Calculated properties

We ran r2SCAN+rVV10 on monoclinic ordered BeSiAs0.5P1.5 (space group C2) and found that its bulk modulus is 97 GPa.

We ran r2SCAN+rVV10 on orthorhombic ZnAcCsSe3 (space group Cmcm) and found that its computed least direct gap with spin-orbit coupling is 2.34 eV.